Simulation summary

CsTmMgS<sub>3</sub> in No. 63
functional: r2SCAN+rVV10
unit-cell volume (24 atoms): 653.8 Å³
volume per atom: 27.24 Å³

Zr<sub>5</sub>Sn<sub>3</sub>Ge in No. 193
functional: r2SCAN meta-GGA
cell volume (18 atoms): 386.6 Å³